Simulation summary

According to r2SCAN meta-GGA, cubic LaYAl2 [No. 225] has an average La Bader charge of 1.01 e, an average Y Bader charge of 1.41 e and an average Al Bader charge of -1.21 e.
According to r2SCAN meta-GGA, rhombohedral CaSc2PaS6 [No. 146] has a calculated bandgap energy of 0.6 eV.
According to r2SCAN meta-GGA, orthorhombic Cs2MgBrClI2 [No. 71] has an electron band mass of 0.41 m_0.
According to r2SCAN meta-GGA, Hf2TiIn [P4/mmm] has a bulk modulus B_0 of 100 GPa.
According to r2SCAN meta-GGA, Mg2Au3 [Fdd2] has a free-carrier plasma frequency of 5.57 eV, a square root of the mean-square Fermi velocity of 8.95 ×10⁵ m/s, a ρ_0λ product of 15.0 ×10⁻¹⁶ Ω m², an ω_p,min of 5.45 eV, a ħω_p (max) of 5.67 eV and a product of resistivity and electron mean free path along the most favourable axis of 14.4 ×10⁻¹⁶ Ω m².
According to r2SCAN+rVV10, non-crystalline Zr–Hf–Ti–Lu–O (15.7 at.% Zr, 8.2 at.% Hf, 5.5 at.% Ti, 4.8 at.% Lu and 65.9 at.% O) (remark: a learned potential made the glass; this method failed its lab check; its conductivities tend to be low) has a thermal conductivity (Allen-Feldman, 300 K) of 0.901 W/(m K) and a heat diffusivity at 300 K of 0.358 mm²/s.
At the r2SCAN meta-GGA level, tetragonal TaPd15Sn4 [No. 123] shows a tantalum electric field gradient (V_zz) of 1.62 ×10²¹ V/m², a quadrupole asymmetry parameter for tantalum of 0.00, a magnitude of C_Q(Ta) of 124 MHz and a frequency of the uppermost Ta NQR line of 26.6 MHz.
According to DD-r2SCANH with spin-orbit coupling, FeSeS [Pmn21] has a calculated bandgap energy of 1.5 eV.
At the HSE06 hybrid DFT level, rhombohedral BaHf(BO3)2 [No. 148] shows a calculated bandgap energy of 6.6 eV.
At the r2SCAN meta-GGA level, LiAsO3 [C2/c] (at 300 K) shows a phonon frequency at 50% of cumulative κ_lat (grain size 100 nm) of 64 cm-1.
At the PET-OMat-S (machine-learned potential) level, 2H-YCuO2 [P63/mmc] (+0.8% uniaxial strain along [0001]) shows a strain-induced change in total energy of 0.651 meV per atom and a stress along the uniaxial loading direction (positive for tension) of 1.710 GPa.
At the r2SCAN meta-GGA level, tetragonal Pd9Ga2Te [No. 123] shows an atomic volume of 15 Å3/atom.